Simulation summary

1. cesium molybdenum oxide (Cs2Mo2O7) [C2/m]: r²SCAN+rVV10 absolute value of the nuclear quadrupole coupling constant of molybdenum 1.68 MHz, highest Mo NQR frequency 0.453 MHz
2. Mo2SiP [Imm2]: r²SCAN average interband ε₂ between 800 and 2500 nm 17
3. titanium sulfide (TiS) [P-6m2], S 2p3/2 XPS peak: HSE06 binding energy relative to the Fermi level 162.60 eV
4. intermetallic YbIrSn [P-62m]: r²SCAN ħω_p (intraband, unscreened) 2.37 eV, lowest principal unscreened plasma frequency 2.23 eV, lowest bulk plasmon energy 14.95 eV, LSPR quality factor −ε′/ε″ (λ = 633 nm) 0.05, solar absorptance of an opaque sample 42 %, daylight transmittance of a 10 nm film 29 %
5. (0 0 1)-oriented intermetallic MgScGa surface [Pnma], 8.3 Å thick layer: PBEsol surface energy γ 1.34 J/m2
6. platinum indium antimonide (Pt3InSb) [P-6m2]: HSE06 (remark: without LO-TO splitting) maximum zone-center phonon frequency (no LO-TO splitting) 212 cm^-1
7. intermetallic SrMgAu2Zn [I-4m2]: r²SCAN absolute value of the nuclear quadrupole coupling constant of magnesium 0.820 MHz, highest Mg NQR frequency 0.246 MHz
8. Y5ScN6 [C2/m]: HSE06 with spin–orbit coupling σ/τ at zero doping and T = 600 K 0.00034 ×10¹⁸ per Ω m s, σ/τ at zero doping and T = 900 K 0.019 ×10¹⁸ per Ω m s